RbBe2(BO3)F2 (rubidium beryllium fluoroborate) (space group R32) was studied in DFT-r2SCAN, where its vibrational entropy S_vib at T = 50 K equals 18.9 J/(mol K), its vibrational entropy S_vib at T = 100 K equals 51.3 J/(mol K), its vibrational entropy S_vib at T = 200 K equals 108.9 J/(mol K), its vibrational entropy S_vib at T = 298 K equals 158.4 J/(mol K), its vibrational entropy S_vib at T = 600 K equals 275.4 J/(mol K) and its vibrational entropy S_vib at T = 1000 K equals 378.0 J/(mol K).